NbW3 in Cmmm was studied in r2SCAN, where its unit cell volume (8 atoms) equals 131.0 Å³.